Compound, Functional, Work of interfacial separation per unit area [J m-2], Adhesion work (no more than twice the surface energy of the metal) [J m-2], Equilibrium interface separation deq [Å]
Ga(010)/Al-terminated AlB₂(0001), r2SCAN+rVV10, 1.66, 1.66, 2.11